First-principles data

With r2SCAN+rVV10, we obtain for C15H13Cl2NO2 (space group P-1) a mean Bader basin volume (C) of 9.7 Å³, a mean Bader basin volume (H) of 6.1 Å³, a mean Bader basin volume (O) of 16.1 Å³, a mean Bader basin volume (N) of 12.7 Å³ and a mean Bader basin volume (Cl) of 28.6 Å³.
Calculations on La3Ga8 (space group Immm) with r2SCAN yield a mean Bader basin volume (La) of 23.9 Å³ and a mean Bader basin volume (Ga) of 21.4 Å³.
With r2SCAN, we obtain for MnCu₇Zn₄ (space group P1̄) a mean Bader basin volume (Mn) of 11.4 Å³, a mean Bader basin volume (Cu) of 12.6 Å³ and a mean Bader basin volume (Zn) of 12.3 Å³.
Calculations on CoNiCuSi (space group F4̄3m) with r2SCAN yield a mean Bader basin volume (Co) of 10.7 Å³, a mean Bader basin volume (Ni) of 10.9 Å³, a mean Bader basin volume (Cu) of 9.9 Å³ and a mean Bader basin volume (Si) of 11.4 Å³.
With r2SCAN+rVV10, we obtain for Cu₂VSe₄ (space group P4̄2m) a mean Bader basin volume (Cu) of 14.3 Å³, a mean Bader basin volume (V) of 10.1 Å³ and a mean Bader basin volume (Se) of 30.6 Å³.
With r2SCAN+rVV10, we obtain for Hg₃SeS (space group P2₁/m) a mean Bader basin volume (Hg) of 27.2 Å³, a mean Bader basin volume (Se) of 31.0 Å³ and a mean Bader basin volume (S) of 25.1 Å³.
With r2SCAN, we obtain for lanthanum diphosphide (space group P2₁/c) a mean Bader basin volume (La) of 21.5 Å³ and a mean Bader basin volume (P) of 23.8 Å³.
Calculations on MgCrO(PO₄) (space group C2/c) with r2SCAN+U yield a mean Bader basin volume (Mg) of 5.4 Å³, a mean Bader basin volume (Cr) of 7.7 Å³, a mean Bader basin volume (P) of 2.9 Å³ and a mean Bader basin volume (O) of 14.7 Å³.